DFT results

Compound  Space group  Method  Formation energy [eV/atom]
LiNpF4  C2/c, no. 15  r²SCAN  -3.81